Computed values

Formula; Space group; Theory; Result
YCu3Ga2; Cmmm, #65; HSE06 hybrid DFT; volume of the conventional unit cell (12 atoms) 190.2 Å³
ScHf3N4; Pm-3m; DFT (PBEsol); volume of the unit cell (8 atoms) 90.40 Å³
monoclinic NaSbS2; -; DFT (PBE); "unit cell volume 397.4 Å³; number of atoms in the cell 16"
NiAs-type NiSb; -; DFT (PBEsol); "volume of the conventional unit cell 67.32 Å³; number of formula units Z 2"
BaFe2PAs; I4mm, #107; DFT (PBEsol); "conventional cell volume 180.8 Å³; number of atoms in the cell 10"
Cu; P4132, #213; DFT (PBEsol); "cell volume V 234.8 Å³; number of atoms in the cell 20"
NiRuS4; P21/c, #14; r2SCAN meta-GGA; "unit cell volume 181.4 Å³; number of formula units Z 2; volume per atom 15.12 Å³"
Nb3Fe2Ga6; Pmmn, #59; DFT (PBE); "volume of the conventional unit cell 337.9 Å³; number of atoms in the cell 22"
CaNi3PdGa6; Amm2, #38; HSE06 hybrid DFT; "cell volume 337.5 Å³; number of atoms in the cell 22"
K2InAlSe4; I-42m; r2SCAN+rVV10; "volume of the unit cell 428.2 Å³; number of formula units Z 2"
alpha-AlH3; -; DFT-LDA; unit cell volume (hexagonal axes, 24 atoms) 185.0 Å³
GeSSe; P3m1; rVV10; "cell volume (9 atoms) 198.6 Å³; volume per atom 22.07 Å³"